DFT (r2SCAN) gives V3Mn4Fe in P4/mmm a states at the Fermi level of 0.67 per eV per atom.

r²SCAN+SOC gives CrVMoO7 in P-1 a magnetic anisotropy constant of 0.032 MJ/m³ and a magnetic anisotropy energy of 0.028 meV per magnetic atom.

DFT (r2SCAN) predicts that CaIn2Pt2 in P2_1/m, No. 11 has a formation energy of -0.78 eV per atom.

hybrid DFT (HSE06) predicts that Tb2ZrSe5 in Pnma (remark: 4f levels left out) has a calculated least direct gap of 1.54 eV.

DFT (r2SCAN) predicts that Co7Fe2Pt3 in Cm, No. 8 (same cell size and shape as Fe2Co7Ni3) has a density of states within about 0.4 eV of the Fermi level of 0.718 states/eV per atom, a spin polarisation near the Fermi level of -60.87 % and a largest spin moment on one atom of 2.904 μB.

DFT (r2SCAN) gives AlCuSrZn2 in Imm2, No. 44 a field gradient Vzz (Sr) of 2.12 ×10²¹ V/m², a field gradient's asymmetry (Sr) of 0.15, a quadrupole coupling size (Sr) of 15.6 MHz, a highest NQR line (Sr) of 2.60 MHz, a field gradient Vzz (Cu) of 0.72 ×10²¹ V/m² and a field gradient's asymmetry (Cu) of 0.38.

DFT (r2SCAN) predicts that copper indium sulfide in R3m, No. 160 has a colour CIELAB (L*) of 57, a colour CIELAB (a*) of 2, a colour CIELAB (b*) of -1 and a colour CIELAB (C*) of 2.

r²SCAN+rVV10 predicts that C19H14FN3O3 in P-1 has a formation energy of -0.09 eV per atom.